First-principles data

compound & space group & method & unit-cell volume (hexagonal axes, Z = 3) [Å³] \\
\hline
Tl2PbP2O7 & R32 & DFT-r2SCAN & 610.6 \\